Computed values

ZnC2O4 in P21/c, fluorine substitutional on oxygen, site 4e at 0.2 0.2 0.82; r²SCAN with HSE06 band edges (remark: further charges may be stable); (+1/0) donor level above the valence band 3.24 eV; (+1/0) donor level below the conduction band 1.94 eV; (0/−1) acceptor level above the valence band 4.09 eV; (0/−1) acceptor level below the conduction band 1.09 eV
Ta8Tc in I4/mmm; r²SCAN; DOS(E_F) 0.91 per eV per atom
Li5Mg7 in C2/m; r²SCAN; 400–700 nm absorption cross section per volume of a sphere in water in the small-particle limit 10 μm²/μm³; 700–1350 nm absorption cross section per volume of a sphere in water in the small-particle limit 5.2 μm²/μm³
HgCd2ZnO4 in Pmn21, neutral Cd vacancy; r²SCAN; vacancy-induced change in total magnetic moment 0.00 μ_B
Pd2As in Cmc21; r²SCAN + spin-orbit coupling (remark: The undoped crystal's own electrons and holes change the coefficient by 10 μV/K or more up to 10²¹ per cm³ at 300 K, up to 10²¹ at 600 K and up to 10²¹ at 900 K, and the second set's often at heavier doping and lower temperature too. Those values, of which some even have their sign reversed, hang on the overlap, and on giving electrons and holes the same relaxation time. r2SCAN can close a real gap. HSE06 gives these bands no gap); Seebeck coefficient S of the undoped material at room temperature -8 uV/K; Seebeck coefficient S of the undoped material at 600 K -4 uV/K; Seebeck coefficient S of the undoped material at 900 K 0 uV/K
Sb2TeSe5 in Cmcm; r²SCAN+rVV10; first-neighbor distance r(Te–Se) 2.54 angstrom; first-neighbor distance r(Sb–Se) 2.64 angstrom
WAl in P4/nmm, on the lattice of WSi; HSE; minimum optical phonon frequency ω_min at the Γ point (imaginary modes negative) 182.4 cm^-1
MgB2O4 in Pbcn; r²SCAN; unsigned quadrupole coupling constant (QCC) of B 2.69 MHz; max. NQR freq. (B) 1.39 MHz
Ba3Pd2Ga3 in Cmcm; r²SCAN; hyperbolic window width 0.00 eV; mean imaginary part of the interband dielectric function from 800 to 2500 nm 34
SmCo2P2 in I4/mmm, +1.6% uniaxial strain along [001], other dimensions held; BEEF-vdW; net magnetization 1.44 μB per atom
BaPt4As6 in C2/c; HSE06 + spin-orbit coupling; relaxation-time-normalized electrical conductivity of the undoped crystal at room temperature 8.2e-06 ×10¹⁸ per Ω m s; relaxation-time-normalized electrical conductivity of the undoped crystal at 600 K 0.012 ×10¹⁸ per Ω m s; relaxation-time-normalized electrical conductivity of the undoped crystal at 900 K 0.18 ×10¹⁸ per Ω m s
Mg6MnCrO8 in P4/mmm; r²SCAN+U; modulus of rigidity (G) 106 GPa; Young's modulus 263 GPa; lateral contraction ratio ν 0.24; density ρ 4.06 g cm⁻³; inverse volume compressibility 166 GPa; elastic anisotropy index Aᵁ 0.26
Ba2NbO(PO4)2F in P21; r²SCAN; hole effective mass m_h* at 7° to the [101] axis 5.4 m₀; effective hole mass parallel to b 8.5 m₀; hole effective mass m_h* at 6° to the [10−1] axis 16 m₀
Y2AgGe in Amm2; r²SCAN; 400–700 nm absorption cross section per volume of a sphere in water in the small-particle limit 21 μm²/μm³; 700–1350 nm absorption cross section per volume of a sphere in water in the small-particle limit 6.7 μm²/μm³
HgZn3Se3Te in R3m; GGA-PBEsol (remark: doubtful: the gap is so narrow that the bands may be crossed or inverted); calculated E_g 0.08 eV
Sc6Fe2Bi in Immm; r²SCAN; net magnetization 0.15 μB per atom